Computed values

* cubic HfMgNiPt in F-43m, cubic: r2SCAN meta-GGA reflectance at 450 nm 40 %, reflectance at 550 nm 39 %, reflectance at 633 nm 45 %, reflectance at 650 nm 47 %
* hexagonal AsCaPd in P-6m2, hexagonal: r2SCAN meta-GGA dip position in the reflection spectrum 710 nm, dip reflectivity R_dip 15 %
* rhombohedral BaGa12Ir6 in R-3m, rhombohedral: r2SCAN meta-GGA imaginary part of the interband dielectric function at 3 eV 13, imaginary part of the interband dielectric function at 5 eV 11
* monoclinic AgBa3Bi6Se13 in P2_1/m, monoclinic: r2SCAN+rVV10 N(E_F) including spin-orbit coupling 0.28 per eV per atom
* cubic C(100) covered by cubic ZnSe(100): r2SCAN+rVV10 smallest cross-interface atomic separation 1.91 Å
* monoclinic MgPtZn11 in C2/m, monoclinic: r2SCAN meta-GGA imaginary part of the interband dielectric function at 3 eV 12, imaginary part of the interband dielectric function at 5 eV 3.8
* tetragonal PbTiO3 in P4mm, interstitial Fe: HSE06 hybrid DFT (remark: further charges may be stable) zero-phonon energy for electron capture at a centre of charge +3 1.76 eV, lattice relaxation energy for electron capture by the +3 charge state 0.77 eV, ⟨ħω⟩ (e⁻ capture, initial q = +3) 72 meV, lower bound to the Huang-Rhys S factor for electron capture at a centre in charge state +3 10.7, classical barrier for nonradiative electron capture in the +3 charge state 0.32 eV, peak photon energy emitted if electron capture by the +3 charge state is radiative 0.99 eV
* junction between InxAl1−xSb (x = 0.6875) and InxGa1−xSb (x = 0.6875) (substrate: In0.875Ga0.125Sb(001)): HSE06 with spin–orbit coupling (remark: a layer has next to no gap) conduction band offset ΔE_c (positive if lower in In0.6875Al0.3125Sb) -0.425 eV, valence band offset ΔE_v (positive if lower in In0.6875Ga0.3125Sb) -0.146 eV, calculated band gap E_g of In0.6875Al0.3125Sb 0.539 eV, calculated band gap E_g of In0.6875Ga0.3125Sb -0.032 eV
* tetragonal Al2BiSb in I-42d, tetragonal: r2SCAN meta-GGA atomic volume 31 A^3/atom
* Lu2Pd2Ge in Immm: HSE06 hybrid DFT calculated band-gap energy 0.0 eV
* orthorhombic AsBaInO in Pmc2_1, orthorhombic: HSE06 hybrid DFT calculated smallest valence-to-conduction band separation at the same k-point 1.50 eV, calculated fundamental gap including spin–orbit effects 1.07 eV
* trigonal AgCl9Mn2Tl3 in P-3m1, trigonal: r2SCAN+U+rVV10 average Tl Bader charge 0.81 e, average Ag Bader charge 0.77 e, average Mn Bader charge 1.50 e, average Cl Bader charge -0.69 e
* monoclinic IrMg in C2/m, monoclinic: r2SCAN meta-GGA resistivity–mean free path product along the worst axis 27.1 ×10⁻¹⁶ Ω m²
* MoCo2 in Cmcm: r2SCAN meta-GGA resistivity–mean free path product along the worst axis 30.7 ×10⁻¹⁶ Ω m²
* tetragonal AlF6NaNi in P4_2nm, tetragonal: HSE06 hybrid DFT maximum absolute local magnetic moment on Ni (atomic-sphere integration) 1.78 μ_B
* KAg4F7 in Cm: r2SCAN meta-GGA V_zz(K) 1.48 ×10²¹ V/m², K quadrupolar asymmetry parameter η_Q 0.82, magnitude of the K quadrupole coupling constant 2.15 MHz, highest-frequency K NQR line 1.19 MHz
* rhombohedral Bi2Te3(0001) covered by tetragonal Sm2O2Te(103): r2SCAN+rVV10 work of separation W_sep 0.41 J/m2, smallest cross-interface atomic separation 3.10 Å
* orthorhombic BaGaMg in Pnma, orthorhombic: r2SCAN meta-GGA ⟨ε_2^inter⟩ (800–2500 nm) 24
* triclinic GaMn2O6Zn in P1, triclinic, temp. 600 K: r2SCAN+U phonon frequency below which 50% of the heat is carried 69 cm^-1, phonon frequency below which 90% of the heat is carried 210 cm^-1
* As2TeSe2 in C2/m: the RPA on formation and cohesion (on r2SCAN's orbitals) RPA cohesive energy 2.60 eV atom⁻¹
* tetragonal Ca11O18SSi4 in I4/mmm, tetragonal: r2SCAN meta-GGA (remark: has imaginary modes) largest imaginary phonon frequency -62 cm^-1, upper limit of the phonon spectrum 1002 cm^-1, highest LO phonon frequency at Γ 985 cm^-1
* MgTe in Pmmn: r2SCAN+rVV10 average Mg Bader charge 1.61 e, average Te Bader charge -1.61 e
* monoclinic I4Zr in C2/c, monoclinic: r2SCAN+rVV10 E_hull 0.0 meV per atom, atomisation energy per atom 3.42 eV atom⁻¹, mass per unit volume 4.88 g/cm³, formation energy with SOC -1.045 eV atom⁻¹; vs lab value: I4Zr (cubic, Pa-3): formation enthalpy = -485 kJ/mol; I4Zr (phase not stated): cohesive energy = 3.13 eV per atom (heats of formation); I4Zr (α, orthorhombic): density = 4.85 g/cm³
* monoclinic Cl3Eu5O10Se2 in C2/m, monoclinic: r2SCAN meta-GGA formation energy from the elements -2.4 eV atom⁻¹